First-principles data

- silver sulfide (Ag₂S₃) (Fdd2), CB electrons: r2SCAN with spin–orbit coupling (remark: The undoped crystal's own electrons and holes change the coefficient by 10 μV/K or more up to 10¹⁸ per cm³ at 900 K, and the second set's often at heavier doping and lower temperature too. Those values hang on the gap, and on giving electrons and holes the same relaxation time. r2SCAN usually makes a gap too narrow. HSE06 gives these bands a gap of 1.71 eV) largest ratio of power factor to scattering time at 300 K 11 ×10¹⁰ W/(m K² s), largest ratio of power factor to scattering time at 600 K 29 ×10¹⁰ W/(m K² s), largest ratio of power factor to scattering time at 900 K 41 ×10¹⁰ W/(m K² s)
- CaCu2S2 (P-3m1), electrons: HSE06 with spin–orbit coupling largest ratio of power factor to scattering time at 300 K with a thermopower of at least 100 μV/K in magnitude 1.9 ×10¹⁰ W/(m K² s)